DFT results

We ran DD-RSH-CAM on Sb on Si's site in BaRh2Si9 (C2/c) (site 4e at 0 0.75 0.25) (remark: further charges may be stable) and found that its transition level above valence band (+1/0) is 0.17 eV and its transition level below conduction band (+1/0) is 0.00 eV.

We ran r²SCAN with HSE06 band edges on an oxygen monovacancy in Y3TaO7 (No. 63) (16h site at (0.2, 0.38, 0.53)) (remark: The perfect crystal gains by a distortion that a defect or a carrier set off in another calculation, so it is probably unstable at 0 K, and these numbers are for the undistorted form) and found that its emission width at 300 K (hole capture at charge 0) is 0.67 eV.

We ran r2SCAN on MgAg9Al2 (No. 123) and found that its states at the Fermi level per eV per atom of its element (Ag 4d) is 0.043 and its states at the Fermi level per eV per atom of its element (Al 3p) is 0.59.

We ran r²SCAN+rVV10 on NaI (100) [Fm-3m] on Te2SO7 (010) [Pmn21] and found that its work of separation is 0.199 J/m², its shortest distance across is 2.33 Å and its interface dipole is 0.218 eV.

We ran r2SCAN on the (2-1-11) surface plane of CoNiPt (No. 151) and found that its surface energy is 1.91 J/m2.

When Sn3SeS2 (No. 164) is calculated with r²SCAN+SOC (remark: The undoped crystal's own electrons and holes change the coefficient by 10 μV/K or more up to 10¹⁹ per cm³ at 300 K, up to 10²⁰ at 600 K and up to 10²⁰ at 900 K, and the second set's often at heavier doping and lower temperature too. Those values, of which some even have their sign reversed, hang on the gap, and on giving electrons and holes the same relaxation time. r2SCAN usually makes a gap too narrow. HSE06 gives these bands a gap of 0.16 eV), the undoped Seebeck coefficient (a, 600 K) is -31 μV/K, the undoped Seebeck coefficient (a, 900 K) is -15 μV/K and the undoped Seebeck coefficient (c, 900 K) is -21 μV/K.

We ran PBEsol on ordered Ta0.5Nb0.5Mo6 (No. 148) and found that its density of states within about 0.4 eV of the Fermi level is 0.563 states/eV per atom, its shear modulus (Hill average) is 119.0 GPa, its Young's modulus (Hill average) is 311.2 GPa, its elastic constant C11 is 420.4 GPa, its elastic constant C12 is 183.8 GPa and its elastic constant C13 is 202.5 GPa.

When OsCl4F2 (No. 2) is calculated with r²SCAN+rVV10, the states at Fermi level with spin-orbit coupling is 0.35 per eV per atom and the cohesive energy with spin-orbit coupling is 3.19 eV/atom.

We ran r2SCAN on SrCu2AlSi (Imm2) and found that its colour CIELAB (L*) is 75, its colour CIELAB (a*) is 1, its colour CIELAB (b*) is -3 and its colour CIELAB (C*) is 3.

When Rb2YbTe2 (No. 72) is calculated with r²SCAN+rVV10, the band centre from the valence band top (filled shells, Te 5s) is -11.50 eV, the electrons per atom (filled shells, Te 5p) is 4.9 and the band centre from the valence band top (filled shells, Te 5p) is -3.07 eV.

We ran PBEsol on AgBiTeSe (R3m) and found that its shear modulus is 22 GPa and its Young's modulus is 59 GPa.

We ran r2SCAN on HfPt6In (No. 123) and found that its field gradient Vzz (Hf) is -1.66 ×10²¹ V/m², its field gradient's asymmetry (Hf) is 0.00, its quadrupole coupling size (Hf) is 135 MHz, its highest NQR line (Hf) is 28.9 MHz, its field gradient Vzz (In) is 1.83 ×10²¹ V/m² and its field gradient's asymmetry (In) is 0.00.